Calculated properties

[r²SCAN with HSE06 band edges] SiO2/Nb3Cr interface (remark: a learned potential made the glass; doubtful): φ_Bp = 5.29 eV
[r²SCAN+rVV10] ordered K0.5Li0.5NpBr4 (No. 2): electron mass 2° off the c-axis = 12 m₀
[r2SCAN meta-GGA] K2Mo3O10 (C2/c): bulk elastic modulus = 25 GPa
[r2SCAN meta-GGA] Ti2Ge (No. 194): formation energy per atom = -0.6 eV atom⁻¹